HSEsol gives RbTlCl2 (P4/mmm) a conventional cell volume (4 atoms) of 133.6 Å³. vdW-DF3-opt2 predicts that AuAg3Se2 (R32, #155) has a cell volume V (hexagonal axes, Z = 3) of 454.5 Å³. SevenNet-0 (machine-learned potential) predicts that CsUAuTe3 (Cmcm) has a volume of the unit cell of 909.9 Å³ and a number of formula units Z of 4. GGA-PBEsol gives D022 TaAl3 (I4/mmm) a unit cell volume of 124.8 Å³ and a number of atoms in the cell of 8. r2SCAN meta-GGA predicts that Pt5Fe4 (I4/mmm, #139) has a unit cell volume of 255.8 Å³ and a number of formula units Z of 2. PET-MAD-S 1.6+D3(BJ) (machine-learned potential) predicts that PdRb2Cl2FBr (Amm2, #38) has a unit cell volume of 400.9 Å³ and a number of formula units Z of 2. GGA-PBEsol gives Cs2RbKCd4P4 (C2/m) a cell volume of 719.0 Å³ and a number of atoms in the cell of 24. r²SCAN-L gives Mg4SSe2Te (I-42m, #121) a volume of the conventional unit cell of 424.8 Å³ and a number of formula units Z of 2. GGA-PBE gives TaLuP2Cl2 (R-3m, #166) a volume of the unit cell (hexagonal axes) of 387.4 Å³, a number of formula units Z of 3 and a volume per atom of 21.52 Å³. BEEF-vdW predicts that ordered ScZrSe1.5S1.5 (Pm, #6) has a volume of the conventional unit cell (10 atoms) of 234.0 Å³. optB86b-vdW gives huntite-type YAB a cell volume V (hexagonal axes, Z = 3) of 546.0 Å³. r²SCAN+rVV10 gives Hg5In2Se8 (I-4m2) a cell volume of 856.8 Å³ and a number of atoms in the cell of 30.